Computed values

rhombohedral ScNbNi2Sn2 in R3m, rhombohedral by derived from AMSET without the carriers' screening of phonons (r²SCAN's bands fitted to HSE06's, with spin-orbit coupling), and from the phonons' Boltzmann equation (r²SCAN) -> peak figure of merit with holes at 600 K for the lattice scaled from 300 K 0.414
monoclinic Te8S in C2, monoclinic, temperature: 300 by derived from AMSET without the carriers' screening of phonons (r²SCAN's bands fitted to HSE06's, with spin-orbit coupling), and from the phonons' Boltzmann equation (r²SCAN+rVV10) -> peak figure of merit with holes at 600 K for the lattice scaled from 300 K 1.45